| Crystal | Space group | System | Functional | Remark | Result |
|---|---|---|---|---|---|
| CaMgP2O7 | P-1 | Li on Ca's site | r2SCAN with HSE06 band edges | further charges may be stable | ZPL energy for electron capture by the 0 charge state 5.39 eV; lattice reorganization energy λ (e⁻ capture, initial q = 0) 1.59 eV; mean phonon energy of the q → q − 1 electron-capture transition with q = 0 76 meV; Huang–Rhys factor (lower bound) for electron capture in the 0 charge state 20.8; classical barrier for nonradiative electron capture in the 0 charge state 2.28 eV; PL peak position for radiative electron capture by the 0 charge state 3.80 eV |
| ZnY2S4 | Pnma, orthorhombic | F_S, 4c lattice site at (0.07, 0.25, 0.74) in reduced coordinates | r2SCAN with HSE06 band edges | - | zero-phonon line energy E_ZPL for capture of a hole by the defect with charge -1 2.68 eV; reorganization energy for hole capture by the q = -1 defect 0.99 eV; average phonon energy for hole capture in charge state -1 27 meV; lower-bound estimate of the Huang–Rhys parameter S for hole trapping in charge state -1 36.4; ΔEb (classical, nonradiative hole capture, q = -1) 0.73 eV; PL peak position for radiative hole capture by the -1 charge state 1.69 eV |
| Al2Te5 | C2/m | Sb on Te's site, site 2a at 0 0 0 | r2SCAN+rVV10 with HSE06 band edges | - | zero-phonon line energy E_ZPL for capture of a hole by the defect with charge -1 0.83 eV; reorganization energy for hole capture by the q = -1 defect 0.23 eV; average phonon energy for hole capture in charge state -1 16 meV; lower-bound estimate of the Huang–Rhys parameter S for hole trapping in charge state -1 14.6; ΔEb (classical, nonradiative hole capture, q = -1) 0.41 eV; PL peak position for radiative hole capture by the -1 charge state 0.61 eV |
| Be2SeS | I-42d | Li on Be's site | r2SCAN with HSE06 band edges | further charges may be stable | ZPL energy for electron capture by the 0 charge state 3.02 eV |
| GeTa2O6 | Cc, monoclinic | Ge_i | r2SCAN with HSE06 band edges | further charges may be stable | ZPL energy for electron capture by the +4 charge state 1.85 eV; lattice reorganization energy λ (e⁻ capture, initial q = +4) 0.73 eV; mean phonon energy of the q → q − 1 electron-capture transition with q = +4 59 meV; Huang–Rhys factor (lower bound) for electron capture in the +4 charge state 12.2; PL peak position for radiative electron capture by the +4 charge state 1.12 eV |
| Bi2GeO5 | Cmc21, orthorhombic | Ge_i | HSE06 | further charges may be stable | zero-phonon line energy E_ZPL for capture of a hole by the defect with charge +3 2.41 eV; average phonon energy for hole capture in charge state +3 39 meV |
| Mg3CaGeN4 | Cm, monoclinic | Vac_Mg, site at 0.79 0 0.15, multiplicity 2, Wyckoff letter a | r2SCAN with HSE06 band edges | - | ZPL energy for electron capture by the -1 charge state 1.18 eV; lattice reorganization energy λ (e⁻ capture, initial q = -1) 0.52 eV; mean phonon energy of the q → q − 1 electron-capture transition with q = -1 57 meV; Huang–Rhys factor (lower bound) for electron capture in the -1 charge state 9.0; classical barrier for nonradiative electron capture in the -1 charge state 0.22 eV; PL peak position for radiative electron capture by the -1 charge state 0.67 eV |
| MgCaGe2O6 | C2/c, monoclinic | Li_Mg | r2SCAN with HSE06 band edges | - | ZPL energy for electron capture by the 0 charge state 3.65 eV; lattice reorganization energy λ (e⁻ capture, initial q = 0) 1.20 eV; mean phonon energy of the q → q − 1 electron-capture transition with q = 0 61 meV; Huang–Rhys factor (lower bound) for electron capture in the 0 charge state 19.6; classical barrier for nonradiative electron capture in the 0 charge state 1.25 eV; PL peak position for radiative electron capture by the 0 charge state 2.45 eV |
| zinc-blende GaAs | F-43m | Sb on Ga's site | r2SCAN with HSE06 band edges | - | ZPL energy for electron capture by the +2 charge state 0.73 eV; lattice reorganization energy λ (e⁻ capture, initial q = +2) 0.22 eV; mean phonon energy of the q → q − 1 electron-capture transition with q = +2 24 meV; Huang–Rhys factor (lower bound) for electron capture in the +2 charge state 9.3; classical barrier for nonradiative electron capture in the +2 charge state 0.30 eV; PL peak position for radiative electron capture by the +2 charge state 0.51 eV |
| V2Zn4O9 | P21, monoclinic | Zn_V, site at 0.14 0.17 0.0, multiplicity 2, Wyckoff letter a | r2SCAN with HSE06 band edges | - | ZPL energy for electron capture by the -2 charge state 2.15 eV; lattice reorganization energy λ (e⁻ capture, initial q = -2) 0.72 eV; mean phonon energy of the q → q − 1 electron-capture transition with q = -2 51 meV; Huang–Rhys factor (lower bound) for electron capture in the -2 charge state 14.1; classical barrier for nonradiative electron capture in the -2 charge state 0.70 eV; PL peak position for radiative electron capture by the -2 charge state 1.43 eV |
| ferroelectric lithium niobate | R3c, rhombohedral | Sn_Nb | r2SCAN with HSE06 band edges | further charges may be stable | ZPL energy for electron capture by the 0 charge state 3.81 eV; lattice reorganization energy λ (e⁻ capture, initial q = 0) 1.29 eV; mean phonon energy of the q → q − 1 electron-capture transition with q = 0 55 meV; Huang–Rhys factor (lower bound) for electron capture in the 0 charge state 23.6; classical barrier for nonradiative electron capture in the 0 charge state 1.23 eV; PL peak position for radiative electron capture by the 0 charge state 2.52 eV |
| Ba2SeS | R-3m, rhombohedral | Eu_Ba | r2SCAN+rVV10 with HSE06 band edges | - | ZPL energy for electron capture by the +1 charge state 1.81 eV; lattice reorganization energy λ (e⁻ capture, initial q = +1) 0.40 eV; mean phonon energy of the q → q − 1 electron-capture transition with q = +1 20 meV; Huang–Rhys factor (lower bound) for electron capture in the +1 charge state 20.1; classical barrier for nonradiative electron capture in the +1 charge state 1.25 eV; PL peak position for radiative electron capture by the +1 charge state 1.41 eV |
| potassium tellurite | P-3, trigonal | Vac_O | r2SCAN with HSE06 band edges | - | ZPL energy for electron capture by the +1 charge state 2.77 eV; lattice reorganization energy λ (e⁻ capture, initial q = +1) 0.87 eV; mean phonon energy of the q → q − 1 electron-capture transition with q = +1 52 meV; Huang–Rhys factor (lower bound) for electron capture in the +1 charge state 16.6; classical barrier for nonradiative electron capture in the +1 charge state 1.05 eV; PL peak position for radiative electron capture by the +1 charge state 1.91 eV |
| alpha-SrSiO3 | C2/c | Sr vacancy, site 4c at 0.25 0.25 0 | r2SCAN with HSE06 band edges | further charges may be stable | ZPL energy for electron capture by the -1 charge state 3.99 eV; lattice reorganization energy λ (e⁻ capture, initial q = -1) 1.37 eV; mean phonon energy of the q → q − 1 electron-capture transition with q = -1 79 meV; Huang–Rhys factor (lower bound) for electron capture in the -1 charge state 17.2; classical barrier for nonradiative electron capture in the -1 charge state 1.26 eV; PL peak position for radiative electron capture by the -1 charge state 2.63 eV |
| Al4BaS7 | Pmn21, orthorhombic | Vac_Ba | r2SCAN with HSE06 band edges | further charges may be stable | ZPL energy for electron capture by the -1 charge state 2.87 eV; lattice reorganization energy λ (e⁻ capture, initial q = -1) 0.55 eV; mean phonon energy of the q → q − 1 electron-capture transition with q = -1 44 meV; Huang–Rhys factor (lower bound) for electron capture in the -1 charge state 12.7; classical barrier for nonradiative electron capture in the -1 charge state 2.41 eV; PL peak position for radiative electron capture by the -1 charge state 2.31 eV |
| InCa3P3 | Pnma, orthorhombic | In_P, 4c lattice site at (0.05, 0.25, 0.37) in reduced coordinates | r2SCAN with HSE06 band edges | - | ZPL energy for electron capture by the 0 charge state 1.01 eV; lattice reorganization energy λ (e⁻ capture, initial q = 0) 0.29 eV; mean phonon energy of the q → q − 1 electron-capture transition with q = 0 26 meV; Huang–Rhys factor (lower bound) for electron capture in the 0 charge state 11.4; classical barrier for nonradiative electron capture in the 0 charge state 0.44 eV; PL peak position for radiative electron capture by the 0 charge state 0.72 eV |